Computed values

With MACE-MPA-0 (machine-learned potential), we obtain for FeW [Pm-3m] a cell volume of 26.74 Å³, a number of atoms in the cell of 2 and a volume per atom of 13.37 Å³.

Calculations on BaW2O6 [No. 12] with HSE06 yield a unit cell volume (18 atoms) of 271.4 Å³ and a volume per atom of 15.08 Å³.

With r2SCAN, we obtain for Ta2Si [I4/mcm] a unit cell volume of 192.5 Å³ and a number of formula units Z of 4.

Calculations on Zr2CuGe4 [Cmcm] with r2SCAN yield a cell volume of 482.2 Å³, a number of atoms in the cell of 28 and a volume per atom of 17.22 Å³.

With r2SCAN, we obtain for RuNiSi [Pnma] a unit cell volume (12 atoms) of 142.0 Å³.

Calculations on Mg2PbSiPAs3 [No. 1] with r2SCAN yield a unit-cell volume (8 atoms) of 204.1 Å³ and a volume per atom of 25.51 Å³.

Calculations on Hg3Se2Te [No. 156] with PBEsol yield a volume of the conventional unit cell (12 atoms) of 370.5 Å³.

Calculations on AlB5N4P2 [Cm] with LDA yield a cell volume (Z = 2) of 260.6 Å³.

Calculations on CeOBr [No. 129] with PBEsol+U yield a conventional cell volume (6 atoms) of 122.8 Å³.

With PBEsol, we obtain for YAgSi [No. 189] a cell volume of 173.4 Å³ and a number of atoms in the cell of 9.

Calculations on AlNbSb2Cl2 [No. 10] with rev-vdW-DF2 yield a unit cell volume (Z = 1) of 148.1 Å³.

With BEEF-vdW, we obtain for Pt10SnPb [No. 47] a cell volume V of 204.0 Å³ and a number of atoms in the cell of 12.

With PBEsol, we obtain for BiSbAs2 [No. 6] a cell volume V (4 atoms) of 104.9 Å³ and a volume per atom of 26.21 Å³.

Calculations on Sc3Zn2Ga [No. 164] with r2SCAN+SOC yield a volume of the conventional unit cell (6 atoms) of 111.0 Å³.

Calculations on RbScO2 [No. 194] with r2SCAN yield a volume of the unit cell (Z = 2) of 116.9 Å³ and a volume per atom of 14.61 Å³.

Calculations on ordered Mo0.75W0.25Te2 [No. 44] with rev-vdW-DF2 yield a unit cell volume (24 atoms) of 608.9 Å³ and a volume per atom of 25.37 Å³.

Calculations on KTlAu2Te2 [No. 164] with r2SCAN+SOC yield a volume of the unit cell (6 atoms) of 183.7 Å³.

With SevenNet-l3i5 (machine-learned potential), we obtain for ferroelectric LiNbO3 [R3c] a unit-cell volume (hexagonal axes, Z = 6) of 333.6 Å³.

Calculations on La4NiN2 [No. 63] with r2SCAN yield a unit cell volume of 626.1 Å³, a number of atoms in the cell of 28 and a volume per atom of 22.36 Å³.

Calculations on Ca2WO5 [No. 14] with r2SCAN yield a unit cell volume (Z = 4) of 410.6 Å³ and a volume per atom of 12.83 Å³.

With rev-vdW-DF2, we obtain for ZrMoTe4 [No. 10] a unit cell volume of 160.1 Å³, a number of formula units Z of 1 and a volume per atom of 26.69 Å³.

Calculations on Ni6Cu3Sn2Sb [No. 164] with PBEsol yield a volume of the conventional unit cell (12 atoms) of 153.9 Å³.

With PBE, we obtain for CsLuAg8Sb4 [No. 12] a unit cell volume (28 atoms) of 675.4 Å³.

Calculations on Y6As2P3Te [No. 12] with HSE06 yield a unit cell volume (24 atoms) of 582.2 Å³.